Calculated properties

Crystal; Theory; Remark; Result; experiment
fcc Cu (111) on orthorhombic As2O5 (101); r2SCAN+rVV10 with HSE06 band edges; this method failed a lab check: a barrier's change between two metals on one substrate; "electron barrier height 0.857 eV; hole barrier height 2.93 eV"; -
Cu3Au(111) on CaF2(110) (fluorite structure); r2SCAN+rVV10 with HSE06 band edges; -; electron barrier height 4.42 eV; -
1T-PtTe2 (0001) on monoclinic Y2SiO5 (10-1); r2SCAN+rVV10 with HSE06 band edges; this method failed a lab check: a barrier's change between two metals on one substrate; "electron barrier height 3.18 eV; hole barrier height 3.38 eV"; -
NbRh3 on ZnTe(110); r2SCAN with HSE06 band edges; this method failed its lab check; "electron barrier height 1.40 eV; hole barrier height 0.56 eV"; -
film of Ti3Cu4 on Ge (110); r2SCAN with HSE06 band edges; this method failed its lab check; "electron barrier height 0.47 eV; hole barrier height 0.18 eV"; -
cubic Pd3Sn (110) on cubic CdS (110); r2SCAN+rVV10 with HSE06 band edges; this method failed a lab check: a barrier's change between two metals on one substrate; "electron barrier height 0.15 eV; hole barrier height 1.96 eV"; -
amorphous B0.6Al0.4O1.5 on monolayer WSe2; r2SCAN with hybrid band edges; "a learned potential made the glass; this method failed its lab check"; "CBO (B0.6Al0.4O1.5 relative to WSe2) 2.21 eV; VBO (barrier for holes) 4.847 eV"; -
hexagonal TaB2 (0001) on tetragonal SnO (001); r2SCAN+rVV10 with HSE06 band edges; this method failed a lab check: a barrier's change between two metals on one substrate; "electron barrier height -0.08 eV; hole barrier height 0.32 eV"; -
film of Pd2B on 4H-SiC (0001); r2SCAN with HSE06 band edges; this method failed its lab check; "electron barrier height 1.65 eV; hole barrier height 1.49 eV"; -
orthorhombic Mo2C (101) on β-YSF (0001); r2SCAN+rVV10 with HSE06 band edges; this method failed a lab check: a barrier's change between two metals on one substrate; "electron barrier height 1.11 eV; hole barrier height 2.42 eV"; -
CsCl-type NdZn (100) on rhombohedral KBrO3 (11-20); r2SCAN+rVV10 with HSE06 band edges; "this method failed a lab check: a barrier's change between two metals on one substrate; 4f levels left out"; "electron barrier height 2.62 eV; hole barrier height 2.16 eV"; -
body-centered tetragonal In (110) on tetragonal AuI (001); r2SCAN+rVV10 with HSE06 band edges; this method failed a lab check: a barrier's change between two metals on one substrate; "electron barrier height 1.02 eV; hole barrier height 1.08 eV"; -
ZrSiTe contact to single-layer WS2; r2SCAN+rVV10 with HSE06 band edges; this method failed a lab check: a barrier's change between two contacts, against spectra; "electron barrier height 1.109 eV; hole barrier height 0.958 eV"; -
Au on CdS(000-1); r2SCAN with HSE06 band edges; "this method failed a lab check: a barrier's change between two contacts on one III–V crystal; this method failed a lab check: a barrier's change between two nitrides or other such compounds on Si or Ge"; "electron barrier height 0.26 eV; hole barrier height 1.90 eV"; Au on CdS: Schottky barrier for electrons = 0.78 eV (vacuum-cleaved, photoresponse)
bcc Mo (110) on hexagonal CaIn2P2 (0001); r2SCAN+rVV10 with HSE06 band edges; this method failed a lab check: a barrier's change between two metals on one substrate; "electron barrier height 1.22 eV; hole barrier height -0.08 eV"; -
Sb (01-12) contact to single-layer WS2; r2SCAN+rVV10 with HSE06 band edges; this method failed a lab check: a barrier's change between two contacts, against spectra; "electron barrier height 0.467 eV; hole barrier height 1.60 eV"; -
Cd on AlGaN2(000-1); r2SCAN with HSE06 band edges; this method failed its lab check; "electron barrier height 2.80 eV; hole barrier height 1.39 eV"; -
hexagonal TiB2 (0001) on cubic ZnS (110); r2SCAN+rVV10 with HSE06 band edges; this method failed a lab check: a barrier's change between two metals on one substrate; "electron barrier height 0.712 eV; hole barrier height 2.69 eV"; -
tetragonal Nb5Te4 (100) on cubic Y2Ti2O7 (110); r2SCAN+rVV10 with HSE06 band edges; this method failed a lab check: a barrier's change between two metals on one substrate; "electron barrier height 0.536 eV; hole barrier height 3.97 eV"; -
film of Hf5Ge3 on 6H-SiC (0001); r2SCAN with HSE06 band edges; this method failed its lab check; "electron barrier height 0.73 eV; hole barrier height 2.18 eV"; -
film of Cr3Si on ZnS (001); r2SCAN with HSE06 band edges; "this method failed a lab check: a barrier's change between two contacts on one III–V crystal; this method failed a lab check: a barrier's change between two nitrides or other such compounds on Si or Ge"; "electron barrier height 0.863 eV; hole barrier height 2.50 eV"; -
film of PtSn on ZnO (10-10); r2SCAN with HSE06 band edges; this method failed its lab check; "electron barrier height 0.22 eV; hole barrier height 2.28 eV"; -
cubic FeNi3 (100) on tetragonal BaHI (001); r2SCAN+rVV10 with HSE06 band edges; this method failed a lab check: a barrier's change between two metals on one substrate; "electron barrier height 1.21 eV; hole barrier height 2.29 eV"; -
P63/mmc CrSb(10-11) on Pa-3 ZnSe2(100); r2SCAN+rVV10 with HSE06 band edges; this method failed a lab check: a barrier's change between two metals on one substrate; "electron barrier height 0.82 eV; hole barrier height 0.83 eV"; -
P63/mmc C(0001) on P3121 Te(10-10); r2SCAN+rVV10 with HSE06 band edges; this method failed a lab check: a barrier's change between two metals on one substrate; "electron barrier height 0.31 eV; hole barrier height 0.10 eV"; -
film of Zn on 3C-SiC (110); r2SCAN with HSE06 band edges; this method failed its lab check; "electron barrier height 0.78 eV; hole barrier height 1.44 eV"; -
film of Pt2Ga3 on AlN (000-1); r2SCAN with HSE06 band edges; this method failed its lab check; "electron barrier height 2.89 eV; hole barrier height 2.72 eV"; -
Sc0.6Al0.4O1.5/GaN; r2SCAN with hybrid band edges; "a learned potential made the glass; this method failed a lab check: barrier for electrons"; CBO (Sc0.6Al0.4O1.5 relative to GaN) 2.18 eV; -
amorphous Nb0.5Sc0.5O1.22N0.52 on GaN; r2SCAN with hybrid band edges; "a learned potential made the glass; this method failed a lab check: barrier for electrons"; CBO (Nb0.5Sc0.5O1.22N0.52 relative to GaN) 0.593 eV; -
HfTiO4/4H-SiC; r2SCAN with hybrid band edges; "a learned potential made the glass; this method failed a lab check: barrier for electrons"; CBO (HfTiO4 relative to 4H-SiC) -0.003 eV; -
monolayer MoSe2 on Pt(110); r2SCAN+rVV10 with HSE06 band edges; this method failed a lab check: a barrier's change between two contacts, against spectra; "electron barrier height 0.933 eV; hole barrier height 0.872 eV"; -
hexagonal Tc (0001) on rhombohedral SmSI (0001); r2SCAN+rVV10 with HSE06 band edges; "this method failed a lab check: a barrier's change between two metals on one substrate; 4f levels left out"; "electron barrier height 0.44 eV; hole barrier height 2.74 eV"; -